According to r²SCAN shifted to the HSE06 gap, F8Fr2Sb [C2/m, monoclinic] has an onset of direct absorption at 1 per μm of 4.27 eV, a computed onset above band gap of 0.05 eV, a direct absorption at 589 nm of 0.00 per μm and an efficiency of an ideal solar cell 0.5 μm thick by direct absorption of 0.0 %.

According to PBE0, the point defect Co(Si) in Ba3O5Si [I4/mcm, tetragonal] (sublattice concentration 1/4) has a computed gap between filled and empty levels of 2.992 eV, a net spin moment of the cell of 5 μB and a largest spin moment on one atom of 3.152 μB.

According to r2SCAN, CoRhSi [P4/nmm] has an interband ε2 (3 eV) of 16 and an interband ε2 (5 eV) of 8.9.

According to WC, the point defect Ca(Hf) in orthorhombic perovskite HfO3Sr [Pnma, orthorhombic] (sublattice concentration 1/8) has a net spin moment of the cell of 2 μB and a largest spin moment on one atom of 0.193 μB.